Simulation summary

Q: What does r²SCAN+U give for MnFeO(BO3) in Pnma, orthorhombic?
A: The magnetic moment per formula unit is 0.00 μB.

Task: estimate the PBEsol+SOC result for EuLiTeF in P4/nmm, tetragonal (remark: another spin order may be lower).
Answer: magnetic moment per formula unit 6.96 μB

Q: What does r²SCAN+rVV10 give for HfCoSi in F-43m, cubic (remark: another spin order may be lower)?
A: The magnetic moment per formula unit is 1.00 μB.

Q: What does rev-vdW-DF2 give for CsTa3Te3 in P21/m?
A: The magnetic moment per formula unit is 0.00 μB.